Crystal, Symmetry, Functional, Result
SnAg₂Se₂Te, Cmc2₁, PET-OMAD-S (machine-learned potential), cell volume V (24 atoms) 688.7 Å³; volume per atom 28.69 Å³
calcium difluoride (CaF₂), P4₂/mnm, PBE0, cell volume V 96.24 Å³; number of atoms in the cell 6
Zn₂PN₃, Cmc2₁, optB86b-vdW, cell volume V 253.4 Å³; number of formula units Z 4; volume per atom 10.56 Å³
BaLuO6Br, P312, PBEsol+D3, cell volume V 139.8 Å³; number of atoms in the cell 9; volume per atom 15.54 Å³
orthorhombic osmium diboride, -, revTPSS, cell volume V (6 atoms) 54.39 Å³
Ga₄Ag₃Pt, R3, vdW-DF3-opt2, "cell volume V (hexagonal axes, Z = 3) 398.0 Å³"
Os₂HfSc, Fm3̄m, r2SCAN, cell volume V (Z = 4) 267.0 Å³; volume per atom 16.69 Å³
Sn₃Co₂, P3̄m1, r2SCAN, cell volume V (Z = 1) 87.52 Å³
ζ-diniobium pentoxide, -, SevenNet-0 (machine-learned potential), cell volume V (28 atoms) 356.5 Å³
RbCu2Br3, Cmcm, HSEsol, cell volume V 666.2 Å³; number of formula units Z 4
BeCN2, Pc, r2SCAN, cell volume V 74.16 Å³; number of atoms in the cell 8; volume per atom 9.270 Å³
SnAl₂O₅, Cm, r2SCAN, cell volume V 194.4 Å³; number of formula units Z 2; volume per atom 12.15 Å³
PtRhSc₂, P4/mmm, PBEsol, cell volume V 66.96 Å³; number of formula units Z 1
SrS2, C2/c, PBEsol, cell volume V 295.5 Å³; number of atoms in the cell 12
Pt5Al6, Immm, BEEF-vdW, cell volume V 342.6 Å³; number of formula units Z 2
NiPdPt₂Co₂, C2/m, EAM (force field), cell volume V 154.3 Å³; number of formula units Z 2